Calculated properties

| Compound | Space group | Method | Orbital moment of the most magnetic atom in r2SCAN [μB] |
|---|---|---|---|
| BaMgMnBi2 | I-4m2 | r2SCAN with spin-orbit coupling in second variation | 0.070 |
| Ir₂MnAl | I4/mmm, No. 139 | r2SCAN with spin-orbit coupling in second variation | 0.065 |